Calculated properties

AlSb (space group F-43m) by a learned potential, harmonic, at constant volume, without any electrons' part, on a structure that the potential relaxed and DFT didn't -> MLIP harmonic C_V(298 K) 45.2 J/(mol K); vs experiment: heat capacity = 11.07 cal/(mol K) (298 K)
Cu3SrO3 (space group Cmmm, No. 65) by PET-OMat, harmonic, at constant volume, on a structure that the potential relaxed and DFT didn't -> MLIP harmonic C_V(298 K) 152.6 J/(mol K)
CoSbO6P (space group P-1, No. 2) by PET-OMat, harmonic, at constant volume, on a structure that the potential relaxed and DFT didn't -> MLIP harmonic C_V(298 K) 158.4 J/(mol K)
Sc2MoN4 (space group Pmma) by PET-MAD, harmonic, at constant volume, on a structure that the potential relaxed and DFT didn't -> MLIP harmonic C_V(298 K) 128.1 J/(mol K)
TiGd2GeO7 (space group Imma, No. 74) by a learned potential, harmonic, at constant volume, without any electrons' part, on a structure that the potential relaxed and DFT didn't -> MLIP harmonic C_V(298 K) 209 J/(mol K)
BSF7 (space group R3, No. 146) by a learned potential, harmonic, at constant volume, on a structure that the potential relaxed and DFT didn't -> MLIP harmonic C_V(298 K) 153.9 J/(mol K)
SnNbF6 (space group C2/m) by PET-OMat, harmonic, at constant volume, on a structure that the potential relaxed and DFT didn't -> MLIP harmonic C_V(298 K) 176.0 J/(mol K)
RuPoBr6 (space group P-31c, No. 163) by PET-MAD, harmonic, at constant volume, on a structure that the potential relaxed and DFT didn't -> MLIP harmonic C_V(298 K) 193.6 J/(mol K)
BeZnO2 (space group Pna21, No. 33) by a learned potential, harmonic, at constant volume, on a structure that the potential relaxed and DFT didn't -> MLIP harmonic C_V(298 K) 64.8 J/(mol K)
Ti6Ge (space group P-6m2, No. 187) by PET-OMat, harmonic, at constant volume, on a structure that the potential relaxed and DFT didn't -> MLIP harmonic C_V(298 K) 162.4 J/(mol K)
Cd2Pt6B (space group Fm-3m, No. 225), element: B by a learned potential, harmonic, at constant volume, without any electrons' part, on a structure that the potential relaxed and DFT didn't -> MLIP harmonic C_V(298 K) 207.0 J/(mol K)
InCsTe2 (space group C2/c, No. 15) by a learned potential, harmonic, at constant volume, without any electrons' part, on a structure that the potential relaxed and DFT didn't -> MLIP harmonic C_V(298 K) 97.6 J/(mol K)
TiSi3 (space group Imma, No. 74) by PET-MAD, harmonic, at constant volume, on a structure that the potential relaxed and DFT didn't -> MLIP harmonic C_V(298 K) 83.6 J/(mol K)
AlIn2O4 (space group R-3m, No. 166) by PET-MAD, harmonic, at constant volume, on a structure that the potential relaxed and DFT didn't -> MLIP harmonic C_V(298 K) 130.9 J/(mol K)
ZrAl2S5 (space group I-4m2, No. 119) by PET-MAD, harmonic, at constant volume, on a structure that the potential relaxed and DFT didn't -> MLIP harmonic C_V(298 K) 173.6 J/(mol K)
Ag4Ca3Si3 (space group Amm2, No. 38) by PET-MAD, harmonic, at constant volume, on a structure that the potential relaxed and DFT didn't -> MLIP harmonic C_V(298 K) 235 J/(mol K)
SiO2 (space group C2/c, No. 15) by a learned potential, harmonic, at constant volume, on a structure that the potential relaxed and DFT didn't -> MLIP harmonic C_V(298 K) 43.5 J/(mol K); vs experiment: SiO2 (amorphous, vitreous silica): heat capacity = 44.4 J/(mol K) (300 K)
Cr2CaO4 (space group P21/m, No. 11) by a learned potential, harmonic, at constant volume, on a structure that the potential relaxed and DFT didn't -> MLIP harmonic C_V(298 K) 128.1 J/(mol K); vs experiment: Cr2CaO4 (phase not stated): heat capacity = 146.65 J/(mol K) (298 K)
AlTi3P4 (space group P3m1, No. 156) by PET-MAD, harmonic, at constant volume, on a structure that the potential relaxed and DFT didn't -> MLIP harmonic C_V(298 K) 169.6 J/(mol K)
MoSi15C16 (space group I-43m, No. 217), element: Mo by a learned potential, harmonic, at constant volume, on a structure that the potential relaxed and DFT didn't -> MLIP harmonic C_V(298 K) 435 J/(mol K)
Ga4Zn2Ba3 (space group Cmmm, No. 65) by a learned potential, harmonic, at constant volume, without any electrons' part, on a structure that the potential relaxed and DFT didn't -> MLIP harmonic C_V(298 K) 219.6 J/(mol K)
ZrNiZnO5 (space group Pbam, No. 55) by a learned potential, harmonic, at constant volume, without any electrons' part, on a structure that the potential relaxed and DFT didn't -> MLIP harmonic C_V(298 K) 144.0 J/(mol K)
BiAl2Se4 (space group P4/nnc) by a learned potential, harmonic, at constant volume, on a structure that the potential relaxed and DFT didn't -> MLIP harmonic C_V(298 K) 160.3 J/(mol K)
GaBa2Se3 (space group P21/m, No. 11) by PET-MAD, harmonic, at constant volume, on a structure that the potential relaxed and DFT didn't -> MLIP harmonic C_V(298 K) 145.2 J/(mol K)
SnNiY2Se6 (space group P21/c, No. 14) by PET-OMat, harmonic, at constant volume, on a structure that the potential relaxed and DFT didn't -> MLIP harmonic C_V(298 K) 241 J/(mol K)
PdCuTe3 (space group P-3m1, No. 164) by PET-MAD, harmonic, at constant volume, on a structure that the potential relaxed and DFT didn't -> MLIP harmonic C_V(298 K) 121.0 J/(mol K)
Cu2CSe3 (space group P1, No. 1) by PET-MAD, harmonic, at constant volume, on a structure that the potential relaxed and DFT didn't -> MLIP harmonic C_V(298 K) 128.4 J/(mol K)
Ni16Ge15Te (space group Pm) by a learned potential, harmonic, at constant volume, without any electrons' part, on a structure that the potential relaxed and DFT didn't -> MLIP harmonic C_V(298 K) 746 J/(mol K)
BaSiBi2 (space group P21, No. 4) by a learned potential, harmonic, at constant volume, without any electrons' part, on a structure that the potential relaxed and DFT didn't -> MLIP harmonic C_V(298 K) 94.0 J/(mol K)
CrBi2SbS6 (space group P21/m, No. 11) by PET-OMat, harmonic, at constant volume, on a structure that the potential relaxed and DFT didn't -> MLIP harmonic C_V(298 K) 233 J/(mol K)
Mg5SrGe3 (space group Pnma, No. 62) by PET-MAD, harmonic, at constant volume, on a structure that the potential relaxed and DFT didn't -> MLIP harmonic C_V(298 K) 208.8 J/(mol K)
Hf3O5 (space group P21, No. 4) by PET-OMat, harmonic, at constant volume, on a structure that the potential relaxed and DFT didn't -> MLIP harmonic C_V(298 K) 156.0 J/(mol K)